Simulation summary

| Compound | Space group | Functional | Remark | Result |
|---|---|---|---|---|
| In<sub>4</sub>AgAuNi<sub>2</sub> | P2/m | r2SCAN meta-GGA | - | unit-cell volume (8 atoms) 158.3 Å³ |
| NaMnGe2O6 | C2/c | r2SCAN+U | - | unit-cell volume (40 atoms) 464.8 Å³; volume per atom 11.62 Å³ |
| SnAg<sub>2</sub>Sb | Fm-3m | HSE06 hybrid DFT | - | unit-cell volume (Z = 4) 363.4 Å³ |
| Mg<sub>2</sub>Sr<sub>2</sub>SeS<sub>3</sub> | Pmm2 | GGA-PBEsol | - | unit-cell volume 187.4 Å³; number of atoms in the cell 8 |
| Ga<sub>3</sub>AlP<sub>2</sub>AsSb | Pmm2 | HSE06 hybrid DFT | - | unit-cell volume 183.8 Å³; number of formula units Z 1 |
| Al<sub>5</sub>Ag<sub>6</sub>Ti | Cmmm | GGA-PBEsol | - | unit-cell volume 388.7 Å³; number of atoms in the cell 24 |
| Al<sub>4</sub>CaO<sub>7</sub> | C2/c | mBEEF | - | unit-cell volume (48 atoms) 601.6 Å³; volume per atom 12.53 Å³ |
| Ni<sub>4</sub>ScSi<sub>2</sub> | P4<sub>2</sub>/mnm | r2SCAN meta-GGA | - | unit-cell volume (14 atoms) 174.7 Å³ |
| InRbH | R-3m | HSE06 hybrid DFT | - | unit-cell volume (hexagonal axes, 18 atoms) 519.3 Å³; volume per atom 28.85 Å³ |
| Mo3Ru2Cu | P4/mmm | PET-MAD-S 1.6 (machine-learned potential) | - | unit-cell volume 86.01 Å³; number of atoms in the cell 6 |
| Nb3Se2 | I4/mmm | r2SCAN+rVV10 | - | unit-cell volume 195.9 Å³; number of atoms in the cell 10 |
| Cd<sub>2</sub>PbRb<sub>2</sub>S<sub>4</sub> | C2/m | HSE06 hybrid DFT | - | unit-cell volume 521.4 Å³; number of atoms in the cell 18 |
| Sr<sub>5</sub>BaSe<sub>3</sub>Te<sub>3</sub> | Cm | GGA-PBEsol | - | unit-cell volume 809.0 Å³; number of formula units Z 2 |
| TcKRb<sub>2</sub>O<sub>4</sub> | I-4 | GGA-PBEsol | - | unit-cell volume (Z = 2) 318.2 Å³ |
| BiSc3O6 | R3 | BLYP | - | unit-cell volume (hexagonal axes, Z = 3) 404.0 Å³ |
| C<sub>10</sub>H<sub>12</sub>Br<sub>4</sub>CoN<sub>2</sub> | P-1 | r2SCAN+rVV10 | - | unit-cell volume 772.0 Å³; number of formula units Z 2 |
| zincblende MnTe | - | TPSS | not the ground state | unit-cell volume 259.3 Å³; number of atoms in the cell 8 |
| Ga<sub>2</sub>Al<sub>3</sub>P<sub>3</sub>Bi<sub>2</sub> | Imm2 | GGA-PBEsol | - | unit-cell volume (Z = 2) 484.6 Å³; volume per atom 24.23 Å³ |
| ZnHg<sub>3</sub>S<sub>4</sub> | P-43m | r2SCAN+rVV10 | - | unit-cell volume (8 atoms) 190.9 Å³ |
| Al4NAs3 | Pmm2 | r2SCAN meta-GGA | - | unit-cell volume (8 atoms) 151.9 Å³ |
| GaNi<sub>8</sub> | I4/mmm | PET-OMat-S (machine-learned potential) | - | unit-cell volume (Z = 2) 198.6 Å³ |
| GaIn<sub>2</sub>Sb<sub>2</sub>As | Imm2 | MACE-MPA-0 (machine-learned potential) | - | unit-cell volume 381.6 Å³; number of atoms in the cell 12 |
| YbSnWO6 | P4mm | r2SCAN meta-GGA | - | unit-cell volume (9 atoms) 120.6 Å³ |
| AlInO<sub>3</sub> | R3c | GGA-PBEsol | - | unit-cell volume (hexagonal axes) 307.0 Å³; number of atoms in the cell 30 |